When BaLu2S4 (Pnma) is measured, the density is 5.99 g/cm³ (CaFe2O4 type, X-ray density). r2SCAN+rVV10 gives BaLu2S4 (Pnma, #62) a ρ_calc of 5.98 g/cc, a formation energy ΔE_cp relative to the most competing phases of -90 meV per atom and an E_coh of 5.82 eV per atom.

When Ti2O3 (hexagonal, R-3c) is measured, the density is 4.6 g/cm³ (theoretical density). r2SCAN+U predicts that Ti2O3 (C2/c) has a ρ_calc of 4.40 g/cc.

r2SCAN gives Sc3Al5 (Cmcm, #63) a ρ_calc of 3.00 g/cc.

r2SCAN gives CsLiSnS2 (C2/m, #12) a ρ_calc of 3.701 g/cc, an avg. NN distance r_NN of 2.687 angstrom, an a of 15.14 angstrom, a lattice parameter b of 4.012 angstrom, a c-axis length of 10.35 angstrom and a lattice angle β of the conventional cell of 113.0 °.

r2SCAN predicts that Sc6InBi2S3 (C2/m, #12) has a ρ_calc of 5.788 g/cc, an avg. NN distance r_NN of 2.686 angstrom, an a of 6.451 angstrom, a lattice parameter b of 11.17 angstrom, a c-axis length of 7.472 angstrom and a lattice angle β of the conventional cell of 106.7 °.

r2SCAN+rVV10 predicts that glassy Te-Ge-As (34 at.% Ge and 26 at.% As, balance Te) (remark: a learned potential made the glass) has a density d of 5.26 g/cc.

r2SCAN+U gives LuFe2CrO6 (P1) a ρ_calc of 6.82 g/cc and a formation energy ΔE_cp relative to the most competing phases of 42 meV per atom.

r2SCAN+D4 gives Ti5Ir (Cmmm, #65) a ρ_calc of 7.41 g/cc, a formation energy ΔE_cp relative to the most competing phases of 56 meV per atom and a density of states at the Fermi level of 0.84 per eV per atom.

r2SCAN gives YMn4Al8 (I4/mmm, #139) a ρ_calc of 4.33 g/cc, a formation energy ΔE_cp relative to the most competing phases of -9 meV per atom, an E_coh of 3.89 eV per atom and a density of states at the Fermi level of 0.30 per eV per atom.

r2SCAN predicts that Ta6FeIr (Pm-3) has a ρ_calc of 16.54 g/cc, a formation energy ΔE_cp relative to the most competing phases of 24 meV per atom, an E_coh of 7.71 eV per atom and a density of states at the Fermi level of 0.63 per eV per atom.

r2SCAN gives CaHgO2 (R-3m, #166) a ρ_calc of 6.56 g/cc, a formation energy ΔE_cp relative to the most competing phases of -110 meV per atom and an E_coh of 3.98 eV per atom.

r2SCAN gives Sr7MnRu8F48 (P1, #1) a ρ_calc of 4.77 g/cc, a formation energy ΔE_cp relative to the most competing phases of 18 meV per atom and an E_coh of 4.49 eV per atom.

r2SCAN gives Sc2GaO4 (P-3, #147) a ρ_calc of 4.39 g/cc, a formation energy ΔE_cp relative to the most competing phases of 132 meV per atom, an E_coh of 6.31 eV per atom and a density of states at the Fermi level of 0.05 per eV per atom.

r2SCAN gives AgHgF3 (R3c) a ρ_calc of 8.34 g/cc, a formation energy ΔE_cp relative to the most competing phases of 36 meV per atom and an E_coh of 2.59 eV per atom.

r2SCAN predicts that LaOs2 (P63/mmc, #194) has a ρ_calc of 15 g/cc.

r2SCAN predicts that Sc3NiSi3 (C2/m, #12) has a ρ_calc of 3.95 g/cc, a formation energy ΔE_cp relative to the most competing phases of -1 meV per atom, an E_coh of 5.28 eV per atom and a density of states at the Fermi level of 0.47 per eV per atom.

r2SCAN predicts that RbCuO2 (Cmcm, #63) has a ρ_calc of 3.87 g/cc, a formation energy ΔE_cp relative to the most competing phases of -78 meV per atom and an E_coh of 3.72 eV per atom.

r2SCAN predicts that melt-quenched amorphous Fe-P-W (17 at.% P and 5 at.% W, balance Fe) (remark: a learned potential made the glass) has a volumetric mass density of 8.046 g/cc, a mean coordination number ⟨r⟩ of 12.443, a mean bond length of 2.586 angstrom and a formation energy per atom of -0.032 eV per atom.

r2SCAN gives Sc3BiSeS (Pmmn, #59) (superlattice with 2/2 periodicity) a ρ_calc of 5.772 g/cc, an avg. NN distance r_NN of 2.655 angstrom, an a of 5.628 angstrom, a lattice parameter b of 11.81 angstrom, a c-axis length of 7.875 angstrom and a mean interatomic distance between sulfur and its 6 nearest neighbouring atoms of 2.680 angstrom.

PBEsol predicts that Au2MnRhS4 (P2/c, #13) (superlattice with 2/2 periodicity) has a ρ_calc of 8.143 g/cc, an avg. NN distance r_NN of 2.297 angstrom, an a of 6.907 angstrom, a lattice parameter b of 6.888 angstrom, a c-axis length of 5.888 angstrom and a lattice angle β of the conventional cell of 98.08 °.

r2SCAN+rVV10 gives KZr2Se3S (Cmcm, #63) a ρ_calc of 4.06 g/cc, a formation energy ΔE_cp relative to the most competing phases of 92 meV per atom, an E_coh of 5.04 eV per atom and a density of states at the Fermi level of 0.23 per eV per atom.

r2SCAN gives Zr2TaTe6 (P-31m, #162) (nonmagnetic calculation) a ρ_calc of 6.75 g/cc, an E_coh of 4.47 eV per atom and a density of states at the Fermi level of 0.454 per eV per atom.

r2SCAN predicts that Ca2LaMoO5N (P21, #4) has a ρ_calc of 5.03 g/cc, a formation energy ΔE_cp relative to the most competing phases of 52 meV per atom and an E_coh of 6.00 eV per atom.

r2SCAN gives V5Cr (Cmmm, #65) a ρ_calc of 6.51 g/cc.